First-principles data

[r²SCAN] Ca2PtAlO6 (P21/c): net moment = 0.00 μB/atom
[LDA] MnNiGe (P63/mmc): net moment = 0.79 μB/atom
[r²SCAN] ZnZrN2 (Pmc21): net moment = 0.00 μB/atom
[r²SCAN] GeMo2N4 (Cmc21): net moment = 0.00 μB/atom
[r2SCAN+U] Zn2CoTeO6 (C2/c): net moment = 0.00 μB/atom
[LDA] CrSn2O6 (P42/mnm), -2.4% uniaxial strain along [110]: net moment = 0.22 μB/atom
[r²SCAN] Hf2MoMn3 (R-3m): net moment = 0.65 μB/atom
[r2SCAN+U] MgFeTi4O10 (Amm2): net moment = 0.00 μB/atom
[GGA-PBEsol] (11-20) Er2O2Se surface (P-3m1), 3.7 Å film: net moment = 1.20 μB/atom
[r2SCAN+SOC] CoPt7 (I4/mmm), +1.6% biaxial strain in the (001) plane: net moment = 0.46 μB/atom
[HSE] SrFeBi2O6 (R3), spins up-up-down: net moment = 0.13 μB/atom
[r²SCAN] Mn2SiS4 olivine: net moment = 0.00 μB/atom